Q: What does DFT (r2SCAN) give for BaSrPt8B2 (P6/mmm)?
A: The width of hyperbolic range is 0.00 eV and the mean interband ε2 from 800 to 2500 nm is 33.

Task: estimate the DFT (r2SCAN) result for Ti6SiTe2 (P-62m).
Answer: width of hyperbolic range 0.00 eV and mean interband ε2 from 800 to 2500 nm 41

Q: What does r²SCAN+rVV10 give for MoHS (P2_1/m)?
A: The width of hyperbolic range is 0.24 eV and the mean interband ε2 from 800 to 2500 nm is 8.2.

Q: What does DFT (r2SCAN) give for Mg5Au2Bi2 (Cmce)?
A: The width of hyperbolic range is 0.00 eV and the mean interband ε2 from 800 to 2500 nm is 53.

Task: estimate the DFT (r2SCAN) result for Ca2Pd5Ga2Al (P4/mbm).
Answer: width of hyperbolic range 0.00 eV and mean interband ε2 from 800 to 2500 nm 47

Q: What does DFT (r2SCAN) give for AlMg14La (P-6m2)?
A: The width of hyperbolic range is 0.00 eV and the mean interband ε2 from 800 to 2500 nm is 81.

Q: What does DFT (r2SCAN) give for GaIn2Au6 (P-3m1)?
A: The width of hyperbolic range is 0.00 eV and the mean interband ε2 from 800 to 2500 nm is 37.

Task: estimate the DFT (r2SCAN) result for Al2Au2Cu5 (C2/m).
Answer: width of hyperbolic range 0.00 eV and mean interband ε2 from 800 to 2500 nm 43

Task: estimate the DFT (r2SCAN) result for Ba2Ag3Sn (Fmmm).
Answer: width of hyperbolic range 0.00 eV and mean interband ε2 from 800 to 2500 nm 27

Task: estimate the DFT (r2SCAN) result for NbO2 (P-1).
Answer: width of hyperbolic range 0.54 eV and mean interband ε2 from 800 to 2500 nm 4.9

Q: What does DFT (r2SCAN) give for CuNi6Cr (P4/mmm)?
A: The width of hyperbolic range is 0.00 eV and the mean interband ε2 from 800 to 2500 nm is 71.

Q: What does r²SCAN+rVV10 give for BiSrAs (Cmcm)?
A: The width of hyperbolic range is 2.12 eV and the mean interband ε2 from 800 to 2500 nm is 22.

Q: What does DFT (r2SCAN) give for AlTiSc2 (P4/mmm)?
A: The width of hyperbolic range is 0.00 eV and the mean interband ε2 from 800 to 2500 nm is 33.

Task: estimate the DFT (r2SCAN) result for Mo2Sc (P6_3/mmc).
Answer: width of hyperbolic range 0.00 eV and mean interband ε2 from 800 to 2500 nm 53

Q: What does DFT (r2SCAN) give for Ni8HfSc3 (R3m)?
A: The width of hyperbolic range is 0.00 eV and the mean interband ε2 from 800 to 2500 nm is 56.

Q: What does DFT (r2SCAN) give for Sn2Ni2Sr (C2/m)?
A: The width of hyperbolic range is 0.00 eV and the mean interband ε2 from 800 to 2500 nm is 26.